Simulation summary

With r2SCAN, we obtain for ErAl2Ge2 (space group P-3m1) a resistivity at 300 K (a) of 12 μΩ cm and a resistivity at 300 K (c) of 120 μΩ cm.
Calculations on monoclinic Cl6 In3 Y1 (space group #14) with r2SCAN+rVV10 yield a field gradient Vzz (Y) of -1.51 ×10²¹ V/m² and a field gradient's asymmetry (Y) of 0.45.
With r2SCAN, we obtain for the 237Np nuclear gamma resonance (NGR) spectrum of monoclinic Cl4 Np1 O2 Rb2 (space group #12) an isomer shift against NpAl2 (Np) of -45 mm/s.
Calculations on rhombohedral Ga6 In8 Sn1 (space group #148) with r2SCAN yield a volume of 23.9 Å³ per atom.
With B1WC, we obtain for monoclinic Ca1 Cu2 Se3 Si1 Te1 (space group #8) (Cm-type order, 54% pairs of dissimilar atoms) a calculated band gap of 2.27 eV.
Calculations on TaC2H6TeCl5 (space group Cmc21) with r2SCAN+rVV10 yield an energy above hull of 48 meV/atom, a cohesive energy of 3.87 eV/atom, a density of 3.30 g/cm³ and a formation energy with spin-orbit coupling of -0.741 eV/atom.
With r2SCAN, we obtain for orthorhombic Ca1 In1 Rh1 (space group #62) a plasma energy of 4.4 eV, a root mean square Fermi speed of 0.55 ×10⁶ m/s, a states of both spins at Fermi level of 0.52 per eV per atom, an electron phonon coupling lambda of 0.32, a transport electron phonon coupling of 0.32 and a phonon energy below which half of the transport coupling lies of 10 meV.
Calculations on NaScVCl6 (space group P-31c) with r2SCAN+U shifted to the HSE06 gap yield an onset of direct absorption at 1 per μm of 3.40 eV, a calculated onset above band gap of 0.11 eV, an onset of direct absorption at 10 per μm of 3.46 eV, a direct absorption at 589 nm of 0.00 per μm and an efficiency of an ideal solar cell 0.5 μm thick by direct absorption of 1.1 %.